vacancy-ordered double perovskite PdK2Cl6, temperature: 600, doping: 21 by r2SCAN → m*_cond (n-type, n = 10²¹ cm⁻³, T = 600 K) 0.98 m_e, electron complexity factor at 600 K and n = 10²¹ cm⁻³ 1.6, peak thermoelectric power factor (PF) for electrons along the most favorable axis at 600 K with a constant relaxation time of 10 fs 22.9 μW/(cm K²), inertial (conductivity) effective mass at 10²¹ holes/cm³ and 600 K 2.09 m_e, Fermi surface complexity factor at a hole concentration of 10²¹ cm⁻³ and 600 K 3.0, peak thermoelectric power factor (PF) for holes along the most favourable axis at 600 K with a constant relaxation time of 10 fs 47.5 μW/(cm K²)
AlLaH6 [R-3m, rhombohedral], temperature: 600, doping: 21 by r2SCAN → m*_cond (n-type, n = 10²¹ cm⁻³, T = 600 K) 0.64 m_e, electron complexity factor at 600 K and n = 10²¹ cm⁻³ 7.4, peak thermoelectric power factor (PF) for electrons along the most favorable axis at 600 K with a constant relaxation time of 10 fs 78.5 μW/(cm K²), inertial (conductivity) effective mass at 10²¹ holes/cm³ and 600 K 1.04 m_e, Fermi surface complexity factor at a hole concentration of 10²¹ cm⁻³ and 600 K 3.7, peak thermoelectric power factor (PF) for holes along the most favourable axis at 600 K with a constant relaxation time of 10 fs 49.3 μW/(cm K²)